Simulation summary

Within r2SCAN+rVV10, MnGeBr₄ in C2/m is found to have a bulk modulus of 21 GPa.